Computed values

RbMn2Zn2As3 (No. 166) | r2SCAN+rVV10 | magnetic moment: 0.00 μB per formula unit
BeB2 (No. 186) | r2SCAN meta-GGA | magnetic moment: 0.00 μB per formula unit
NaBa2IO6 (Fm-3m) | HSE06 hybrid DFT | magnetic moment: 0.00 μB per formula unit
LaMn2SiN (No. 63) | DFT (PBEsol) (remark: not the ground state) | magnetic moment: 2.40 μB per formula unit
In3SbSe2 (No. 71) | r2SCAN meta-GGA | magnetic moment: 0.00 μB per formula unit
Cu2MnSiSe4 (Pmn21) | r2SCAN meta-GGA | magnetic moment: 0.00 μB per formula unit
Be7Al2SiB2O15 (R3m) | r2SCAN meta-GGA | magnetic moment: 0.00 μB per formula unit
CuCo7As16O48 (No. 12) | r2SCAN+U (remark: the magnetic order is undecided) | magnetic moment: 2.00 μB per formula unit
MoRe2Si (No. 225) | r2SCAN meta-GGA | magnetic moment: 0.00 μB per formula unit
ZrTiC (No. 216) | r2SCAN meta-GGA | magnetic moment: 0.00 μB per formula unit
RbCdSnBr6 (No. 163) | r2SCAN+rVV10 | magnetic moment: 0.00 μB per formula unit
Co6In2CN (No. 225) | r2SCAN+rVV10 (remark: another spin order may be lower) | magnetic moment: 6.91 μB per formula unit
Sr4Cu2O7 (No. 12) | r2SCAN+U | magnetic moment: 0.00 μB per formula unit
Pb3BrF5 (No. 11) | DFT (PBE) | magnetic moment: 0.00 μB per formula unit
Sr8Sb5Br (I-4) | r2SCAN+rVV10 | magnetic moment: 0.00 μB per formula unit
Y2CoTiO6 (R-3) | r2SCAN meta-GGA (remark: another spin order may be lower) | magnetic moment: 3.0 μB per formula unit
Ta2O5(CO2) (No. 2) | r2SCAN+rVV10 | magnetic moment: 0.00 μB per formula unit
CdAg2VS4 (No. 82) | WC (remark: another spin order may be lower) | magnetic moment: 1.00 μB per formula unit
Li2MnV3O8 (R3) | HSE06 hybrid DFT | magnetic moment: 0.00 μB per formula unit
HfIr (No. 123) | r2SCAN meta-GGA | magnetic moment: 0.00 μB per formula unit
GdSH (No. 187) | HSE06 hybrid DFT (remark: other calculations of this phase find no net moment) | magnetic moment: 7.00 μB per formula unit
Ba5Mn2BiO10 (I4/mmm) | r2SCAN meta-GGA (remark: another spin order may be lower) | magnetic moment: 7.00 μB per formula unit
CaY2Co2 (R-3m) | r2SCAN meta-GGA | magnetic moment: 0.00 μB per formula unit
LaSiP3 (No. 1) | r2SCAN meta-GGA | magnetic moment: 0.00 μB per formula unit